DFT results

ScGaAl2N4 (P2/m) was studied in TM, where its volume of the conventional unit cell (8 atoms) equals 74.97 Å³. BaCdAu2Ga (I-4m2) was studied in PET-OMat-S (machine-learned potential), where its volume of the unit cell equals 255.6 Å³ and its number of formula units Z equals 2. Within r²SCAN+rVV10, RbGa3Te4 (P2/m) is found to have a unit cell volume (16 atoms) of 538.4 Å³. Within HSEsol, Lu2O2Se (P-3m1) is found to have a volume of the conventional unit cell of 79.46 Å³ and a number of formula units Z of 1. TaFeNi2 (P4/mmm, tetragonal) was studied in PET-OMat-S (machine-learned potential), where its unit cell volume (Z = 1) equals 49.20 Å³. Within PBE, Tm2MnS3Se (Cmc21, orthorhombic) is found to have a volume of the unit cell of 603.4 Å³ and a number of atoms in the cell of 28. CuCNTe (R3m, rhombohedral) was studied in WC, where its volume of the conventional unit cell (hexagonal axes, 12 atoms) equals 283.2 Å³. Within PBEsol, SrCa2O3 (P-3m1, trigonal) is found to have a cell volume V of 88.10 Å³ and a number of atoms in the cell of 6.